Calculated properties

At the SevenNet-0 (machine-learned potential) level, 15R-SiC (#160) shows a volume of the unit cell (hexagonal axes, 30 atoms) of 319.1 Å³.
At the DFT-PBEsol level, Al8P3As5 (Amm2) shows a volume of the unit cell of 702.7 Å³, a number of atoms in the cell of 32 and a volume per atom of 21.96 Å³.
According to SevenNet-0 (machine-learned potential), orthorhombic BaCl₂ has a volume of the unit cell (12 atoms) of 369.4 Å³ and a volume per atom of 30.79 Å³.
At the DFT-PBE level, ThCr2Si2-type BaPd₂As₂ shows a volume of the unit cell (10 atoms) of 218.9 Å³.
At the hybrid DFT (HSE06) level, CsK₂Br₃ (#139) shows a volume of the unit cell (12 atoms) of 503.1 Å³.
According to DFT (r2SCAN), Pt₂V₈O₁₅ (#15) has a volume of the unit cell of 1051 Å³ and a number of formula units Z of 4.
At the r2SCAN+SOC level, MnP-type PtGe (#62) shows a volume of the unit cell (Z = 4) of 131.0 Å³ and a volume per atom of 16.38 Å³.
At the PET-OMat-S (machine-learned potential) level, BaSc₂FeO₆ (#148) shows a volume of the unit cell (hexagonal axes) of 429.4 Å³, a number of atoms in the cell of 30 and a volume per atom of 14.31 Å³.